Calculated properties

Hf-Pd-Zn compound HfPd2Zn (I4/mmm, #139) by DFT-r2SCAN -> volume-normalised absorption cross-section of a small spherical particle in water over 400–700 nm 13 μm²/μm³, volume-normalised absorption cross-section of a small spherical particle in water over 700–1350 nm 4.3 μm²/μm³
C2H7ClN4O4Se (P-1, #2) by HSE06+D3 -> calculated E_gap 4.02 eV
monoclinic Ga2O3(100) on top of tetragonal TmOI(001) by r²SCAN+rVV10 -> work of separation (WoS) 0.27 J/m2, shortest interfacial contact distance 3.45 angstrom, interfacial dipole 0.16 eV
Rh-Pd-Pt compound Rh2Pd2Pt3 (C2/m, #12) by DFT-r2SCAN -> mean Rh spin magnetic moment including the spin polarization it induces 0.95 Bohr magnetons, mean Pd spin magnetic moment including the spin polarization it induces 0.37 Bohr magnetons
hcp Hf (P63/mmc), -1% biaxial strain in the (10-10) plane by DFT-HSE06 -> calculated E_gap 0.00 eV; vs experimental value: unstrained Hf (hcp, P63/mmc): band gap = 0 eV (a metal, no gap)
Tl3SbS4(1-10) surface (P-1, #2), Tl termination above Tl and S, from the bulk band edges by DFT-HSE06 -> surface electron affinity 3.27 eV
ZnV2O4 (Cm) by r²SCAN+U -> Pugh's ratio B/G 3.12, longitudinal sound velocity 7.30 km/s, shear sound velocity 3.46 km/s, average speed of sound 3.89 km/s, Debye temperature 526 K, minimum lattice thermal conductivity κ_min 1.6 W/mK
La2Au4GeBi (P-3m1, #164) by DFT-r2SCAN -> average net Bader charge per La atom 1.70 e, average net Bader charge per Au atom -0.81 e, average net Bader charge per Ge atom -0.14 e, average net Bader charge per Bi atom -0.01 e
La-Ag-Al compound LaAg2Al2 (I4/mmm, #139), uniaxially strained by +1% along [110] by DFT-HSE06 -> minimum optical phonon frequency ω_min at the Γ point (imaginary modes negative) 56.18 1/cm
Rb4AgI2Br (P2/m, #10) by r²SCAN+rVV10 -> electron effective mass along b 0.36 m_0, electron mass 16° off the a-axis 1.1 m_0, me* (16° from c*) 3.4 m_0
CoNb3(PO4)6 (P1, #1) by r²SCAN+U -> electron effective mass for density of states calculations 10 m_0, electron effective density of states (Nc) at 300 K 8.2e+20 per cm³, energy separation to the next conduction band of the same spin 0.10 eV, energy separation to the opposite-spin conduction band minimum 1.49 eV, hole mass 15 m_0, hole density-of-states effective mass 13 m_0
cobalt aluminum germanide Co6AlGe (P4/mmm, #123) by DFT-r2SCAN -> cobalt 3d density of states at the Fermi energy per eV per cobalt atom 0.39, aluminum 3p density of states at the Fermi energy per eV per aluminum atom 0.22, germanium 4s density of states at the Fermi energy per eV per germanium atom 0.050, germanium 4p density of states at the Fermi energy per eV per germanium atom 0.21
RuRh4Al5 (P4/mmm), (110) surface, ending in RuRh4Al5 over RuRh4Al5 by DFT-r2SCAN -> specific surface energy 2.23 J/m2
scandium copper phosphide ScCu2P2 (P-3m1, #164) by DFT-r2SCAN -> ε2 at 0.5 eV excluding the intraband (Drude) term 14, ε2 at 0.75 eV excluding the intraband (Drude) term 8.9, ε2 at 1 eV excluding the intraband (Drude) term 6.2, ε2 at 1.25 eV excluding the intraband (Drude) term 6.4, ε2 at 1.5 eV excluding the intraband (Drude) term 7.4, ε2 at 2 eV excluding the intraband (Drude) term 8.9
cesium rubidium sodium arsenide CsRbNaAs (P63mc, #186) by r²SCAN+D3(BJ)-ATM -> electron effective mass 0.17 m_0
CaCoIn6 (P4/mmm) by DFT-r2SCAN -> Vzz at the Ca nucleus 1.96 ×10²¹ V/m², (Vxx − Vyy)/Vzz at the Ca site 0.00, magnitude of CQ(Ca) 1.93 MHz, highest ν_NQR(Ca) 0.414 MHz, Vzz at the Co nucleus -1.62 ×10²¹ V/m², (Vxx − Vyy)/Vzz at the Co site 0.00